Within r²SCAN, CaPd2Zn9 (I41/amd) is found to have an energy above hull of 14 meV/atom, a cohesive energy of 2.31 eV/atom, a states at Fermi level of 0.44 per eV per atom, an unenhanced Sommerfeld coefficient of 12.5 mJ/(mol K²) and a density of 7.37 g/cm³.

rhombohedral Au8 Mn1 Zn6 (R-3) was studied in r²SCAN, where its energy above hull equals 75 meV/atom, its cohesive energy equals 2.80 eV/atom, its states at Fermi level equals 0.28 per eV per atom, its unenhanced Sommerfeld coefficient equals 10.1 mJ/(mol K²), its density equals 12.75 g/cm³ and its formation energy with spin-orbit coupling equals -0.179 eV/atom.

YMoMnSi2 (I-4m2) was studied in r²SCAN, where its energy above hull equals 47 meV/atom, its cohesive energy equals 5.05 eV/atom, its states at Fermi level equals 0.52 per eV per atom, its unenhanced Sommerfeld coefficient equals 6.10 mJ/(mol K²) and its density equals 5.74 g/cm³.

Within r²SCAN, orthorhombic In1 Si2 Y6 (Immm) is found to have an energy above hull of 9 meV/atom, a cohesive energy of 4.67 eV/atom, a states at Fermi level of 0.61 per eV per atom, an unenhanced Sommerfeld coefficient of 12.96 mJ/(mol K²) and a density of 4.88 g/cm³.

Within r2SCAN+rVV10, La2NiSb4 (P-4m2) is found to have an energy above hull of 11 meV/atom, a cohesive energy of 4.46 eV/atom, a states at Fermi level of 0.50 per eV per atom, an unenhanced Sommerfeld coefficient of 8.19 mJ/(mol K²), a density of 7.15 g/cm³ and a formation energy with spin-orbit coupling of -0.953 eV/atom.

Pu2MnSi2 (C2/m) was studied in r²SCAN, where its energy above hull equals 0.0 meV/atom, its cohesive energy equals 4.40 eV/atom, its states at Fermi level equals 0.78 per eV per atom, its unenhanced Sommerfeld coefficient equals 9.15 mJ/(mol K²), its density equals 9.79 g/cm³ and its formation energy with spin-orbit coupling equals -0.591 eV/atom.

tetragonal Hf1 Zn12 (I4/mmm) was studied in r²SCAN, where its energy above hull equals 0.0 meV/atom, its cohesive energy equals 1.95 eV/atom, its states at Fermi level equals 0.24 per eV per atom, its unenhanced Sommerfeld coefficient equals 7.3 mJ/(mol K²), its density equals 8.50 g/cm³ and its formation energy with spin-orbit coupling equals -0.105 eV/atom.

LaIr4Ga (P6/mmm) was studied in r²SCAN, where its energy above hull equals 4 meV/atom, its cohesive energy equals 6.45 eV/atom, its states at Fermi level equals 0.60 per eV per atom, its unenhanced Sommerfeld coefficient equals 8.46 mJ/(mol K²), its density equals 15.27 g/cm³ and its formation energy with spin-orbit coupling equals -0.570 eV/atom.

tetragonal Au6 Mg1 Sn1 (P4/mmm) was studied in r²SCAN, where its energy above hull equals 65 meV/atom, its cohesive energy equals 3.37 eV/atom, its states at Fermi level equals 0.32 per eV per atom, its unenhanced Sommerfeld coefficient equals 6.08 mJ/(mol K²), its density equals 15.11 g/cm³ and its formation energy with spin-orbit coupling equals -0.174 eV/atom.

Within r²SCAN, tetragonal Hf1 Mg1 Zr6 (P4/mmm) is found to have an energy above hull of 67 meV/atom, a cohesive energy of 5.23 eV/atom, a states at Fermi level of 1.24 per eV per atom, an unenhanced Sommerfeld coefficient of 23.44 mJ/(mol K²), a density of 6.80 g/cm³ and a formation energy with spin-orbit coupling of 0.048 eV/atom.

orthorhombic Cu1 Ir1 Rh1 Zr1 (Pmmm) was studied in r²SCAN, where its energy above hull equals 27 meV/atom, its cohesive energy equals 6.16 eV/atom, its states at Fermi level equals 0.83 per eV per atom, its unenhanced Sommerfeld coefficient equals 7.88 mJ/(mol K²), its density equals 12.54 g/cm³ and its formation energy with spin-orbit coupling equals -0.614 eV/atom.

SrAgSn (Imm2) was studied in r²SCAN, where its energy above hull equals 0.0 meV/atom, its cohesive energy equals 3.22 eV/atom, its states at Fermi level equals 0.33 per eV per atom, its unenhanced Sommerfeld coefficient equals 2.31 mJ/(mol K²), its density equals 6.38 g/cm³ and its formation energy with spin-orbit coupling equals -0.579 eV/atom.

Within r²SCAN, hexagonal Co1 Ga1 Nb1 (P-62m) is found to have an energy above hull of 56 meV/atom, a cohesive energy of 4.98 eV/atom, a states at Fermi level of 0.06 per eV per atom, an unenhanced Sommerfeld coefficient of 0.42 mJ/(mol K²) and a density of 8.69 g/cm³.

orthorhombic Ba3 Sn3 Zn2 (Cmcm) was studied in r²SCAN, where its energy above hull equals 78 meV/atom, its cohesive energy equals 2.96 eV/atom, its states at Fermi level equals 0.51 per eV per atom, its unenhanced Sommerfeld coefficient equals 9.52 mJ/(mol K²), its density equals 5.54 g/cm³ and its formation energy with spin-orbit coupling equals -0.612 eV/atom.

Sr2CuAuSb2 (P-6m2) was studied in r2SCAN+rVV10, where its energy above hull equals 14 meV/atom, its cohesive energy equals 3.81 eV/atom, its states at Fermi level equals 0.02 per eV per atom, its unenhanced Sommerfeld coefficient equals 0.36 mJ/(mol K²), its density equals 7.01 g/cm³ and its formation energy with spin-orbit coupling equals -0.905 eV/atom.

orthorhombic Ag4 In4 Sr3 (Immm) was studied in r²SCAN, where its energy above hull equals 41 meV/atom, its cohesive energy equals 2.80 eV/atom, its states at Fermi level equals 0.42 per eV per atom, its unenhanced Sommerfeld coefficient equals 10.9 mJ/(mol K²) and its density equals 6.60 g/cm³.